{"formula": "R-3m Bi2Te2S(0001) on R-3m KPrO2(0001)", "xc": "r²SCAN+rVV10", "work of separation [J/m²]": 0.265, "shortest distance across [Å]": 3.53, "interface dipole [eV]": 2.19}